Calculated properties

compound	space group	method	remark	result
hexagonal SrAgBi	P6_3/mmc, #194	PBE	-	cell volume 185.8 Å³; number of atoms in the cell 6
tetragonal UNiSn5	P4/mmm, #123	PBEsol	-	cell volume 155.7 Å³; number of atoms in the cell 7; volume per atom 22.25 Å³
tetragonal La2Ir2Sn	P4/mbm, #127	r²SCAN+rVV10	-	cell volume 234.4 Å³; number of atoms in the cell 10; volume per atom 23.44 Å³
tetragonal YAgAs2	P4/nmm, #129	PBE	-	cell volume (8 atoms) 165.4 Å³
triclinic Ti2VO4	P1, #1	r²SCAN+U	-	cell volume 223.9 Å³; number of formula units Z 3; volume per atom 10.66 Å³
monoclinic PbCd2ZnSe4	Pm, #6	HSE06	-	cell volume (8 atoms) 232.1 Å³
monoclinic PtPdGeSi	Pm, #6	PET-OMat-S (machine-learned potential)	-	cell volume 127.8 Å³; number of formula units Z 2
triclinic KAg7Cd4Si4S16	P1, #1	r²SCANh	-	cell volume 728.6 Å³; number of formula units Z 1
RePt5	P-62m	r2SCAN	-	cell volume 91.02 Å³; number of atoms in the cell 6
orthorhombic SrZnO2	Pnma, #62	r2SCAN	-	cell volume (Z = 4) 220.0 Å³
cubic LiInMo4S8	F-43m, #216	r2SCAN	-	cell volume 1028 Å³; number of formula units Z 4; volume per atom 18.36 Å³
hexagonal NaPt	P-6m2, #187	r2SCAN	-	cell volume 33.02 Å³; number of formula units Z 1
Au	Fm-3m	PBE	-	cell volume 72.72 Å³; number of atoms in the cell 4; volume per atom 18.18 Å³
In2AsSb	P4/nmm	PBEsol	-	cell volume 204.0 Å³; number of formula units Z 2
orthorhombic CuGaSi2	Imm2, #44	r2SCAN	-	cell volume (Z = 4) 285.3 Å³
rhombohedral LiNbO3	R3c, #161	r2SCAN	-	cell volume (hexagonal axes) 316.7 Å³; number of formula units Z 6
orthorhombic Hf2TaN	Cmmm, #65	HISS	-	cell volume 129.0 Å³; number of formula units Z 2
tetragonal Ba2IrO4	I4/mmm, #139	TM	-	cell volume 214.9 Å³; number of atoms in the cell 14
monoclinic Ba2CuO2I	P2_1/m, #11	r²SCAN+U+rVV10	-	cell volume 667.9 Å³; number of formula units Z 4; volume per atom 27.83 Å³
CsAgF3 perovskite	-	LDA	-	cell volume (Z = 4) 324.1 Å³
ZrWSi4	F222	PBE	-	cell volume 364.0 Å³; number of formula units Z 4; volume per atom 15.17 Å³
ThSi2-type YSi2	-	PET-OMat-S (machine-learned potential)	-	cell volume 231.4 Å³; number of atoms in the cell 12; volume per atom 19.28 Å³
hexagonal AgAu4Sb	P-6m2, #187	PET-OMat-S (machine-learned potential)	-	cell volume 116.7 Å³; number of formula units Z 1
Mo2AuSe4	Fd-3m	r²SCAN+rVV10	not the ground state	cell volume 1277 Å³; number of atoms in the cell 56
monoclinic Na4LiF5	C2/m, #12	PBE	-	cell volume 242.2 Å³; number of formula units Z 2
Ca2ScAuS6	Fm-3m	r2SCAN	-	cell volume (40 atoms) 906.6 Å³
U2Co2In	P4/mbm	LDA	-	cell volume 169.1 Å³; number of formula units Z 2; volume per atom 16.91 Å³
monoclinic Sc3C2	C2/m, #12	r2SCAN	-	cell volume 166.6 Å³; number of atoms in the cell 10
monoclinic InSnTeI	Pm, #6	r²SCAN+rVV10	-	cell volume (Z = 1) 136.1 Å³
hexagonal Nb2SnB	P6_3/mmc, #194	r2SCAN	-	cell volume 131.4 Å³; number of atoms in the cell 8
LiLaTe2	R-3m	PET-MAD-S 1.6 (machine-learned potential)	-	cell volume (hexagonal axes, 12 atoms) 378.8 Å³
monoclinic YCl3	C2/m, #12	HSE06+D3	-	cell volume (16 atoms) 468.3 Å³